crystal, symmetry, case, theory, result
Hf3Zn11, Immm, -, r²SCAN, average Bader volume per Hf atom 15.6 Å³; average Bader volume per Zn atom 15.5 Å³
Y3Rh2Sn, -, "(101) thin film, thickness: approx. 10 Å, indexing: ordered cell, substitution: Pt for outermost Rh", HSEsol, N(E) within ~0.2 eV of E_F 0.463 states/eV per atom